First-principles data

A-site-ordered perovskite Ru4Cu3NdO12 | DFT-r2SCAN | energy of formation -1.36 eV per atom
TaMoGe2Si2 [Amm2] | r²SCAN+SOC | energy of formation -0.23 eV per atom
RuCaSrBaO6 [No. 216] | DFT (LDA) (remark: not the ground state; doubtful) | energy of formation -2.54 eV per atom
ordered Ba0.2Sr0.8O [No. 12] | SCAN+rVV10 (remark: doubtful: it includes the strain energy of another functional's geometry) | energy of formation -3.03 eV per atom
Sn2CuIrMg4 [No. 187] | rVV10 | energy of formation -0.22 eV per atom
Sc4Sr3O9 [No. 148] | r²SCAN+rVV10 | energy of formation -3.60 eV per atom
schreibersite (Fe3P) | PBE+D3 | energy of formation -0.43 eV per atom [measured: formation enthalpy -40 kcal/mol (298 K)]
Ni5Sr [No. 191] | DFT-r2SCAN | energy of formation 0.02 eV per atom
BaCuCrS3 [P21/m] | DFT-r2SCAN | energy of formation -1.32 eV per atom
Ag2RuW [No. 63] | OFR2 | energy of formation 0.50 eV per atom
Sc2SbTe [No. 187] | AM05+SOC (remark: doubtful: it includes the strain energy of another functional's geometry) | energy of formation -1.08 eV per atom
FeCo4Ga [P3m1] | DFT-r2SCAN | energy of formation -0.14 eV per atom
P3Se4 [No. 166] | rVV10 | energy of formation 0.17 eV per atom
Yb(IO3)3·2H2O [P-1] | r²SCAN+rVV10 | energy of formation -1.05 eV per atom
CrPS3 [No. 62] | r²SCAN+rVV10 | energy of formation -0.57 eV per atom
Rh2SrO6 [No. 162] | DFT-r2SCAN | energy of formation -1.36 eV per atom